DFT results

Crystal & Symmetry & Functional & Result \\
\hline
MgZnSe2 & P3m1 & PET-MAD-S 1.6+D3(BJ) (machine-learned potential) & unit cell volume 96.45 Å³; number of formula units Z 1 \\
Sn2SeTe & R-3m & r2SCAN & unit cell volume (hexagonal axes) 356.5 Å³; number of formula units Z 3 \\
tetrairon nitride (Fe$_{4}$N) & P312, No. 149 & PBEsol & cell volume 147.8 Å³; number of atoms in the cell 15; volume per atom 9.850 Å³ \\
antifluorite rubidium sulfide & Fm-3m, No. 225 & r2SCAN & volume of the conventional unit cell (12 atoms) 469.1 Å³ \\